DFT results

## cubic V3Fe (space group Fm-3m), vanadium 2p core state, reference: vanadium, in space group 229
r2SCAN meta-GGA results
Fermi-level-referenced binding energy (BE): 511.98 eV
BE shift: -0.12 eV
initial-state contribution to the binding energy shift: -0.12 eV
final-state contribution to the CLS: 0.00 eV

## B2 MnNi, manganese 2p core state, reference: ferromagnetic MnP, in space group 62
r2SCAN meta-GGA results
Fermi-level-referenced binding energy (BE): 639.13 eV
BE shift: 0.43 eV
initial-state contribution to the binding energy shift: -0.54 eV
final-state contribution to the CLS: 0.97 eV

## Ta3AlC2 MAX phase, tantalum 4f core state, reference: tantalum, in space group 229
r2SCAN meta-GGA results
Fermi-level-referenced binding energy (BE): 23.14 eV
BE shift: 1.54 eV
initial-state contribution to the binding energy shift: 1.33 eV
final-state contribution to the CLS: 0.21 eV

## tetragonal Ag6GeO4(SO4) (space group I41/amd), sulfur 2p core state, reference: 2H-TaS2, in space group 194
r2SCAN meta-GGA results
Fermi-level-referenced binding energy (BE): 168.07 eV
BE shift: 7.26 eV
initial-state contribution to the binding energy shift: 5.54 eV
final-state contribution to the CLS: 1.72 eV

## orthorhombic RbAuUSe3 (space group Cmcm), uranium 4f core state, reference: uranium, in space group 63
r2SCAN meta-GGA results
Fermi-level-referenced binding energy (BE): 375.42 eV
BE shift: -1.98 eV
initial-state contribution to the binding energy shift: -0.96 eV
final-state contribution to the CLS: -1.03 eV

## Zr3Al3C5 (space group P63/mmc), Al 2p core level, reference: aluminium, in space group 225
r2SCAN meta-GGA results
Fermi-level-referenced binding energy (BE): 72.94 eV
BE shift: 0.24 eV
initial-state contribution to the binding energy shift: -0.68 eV
final-state contribution to the CLS: 0.93 eV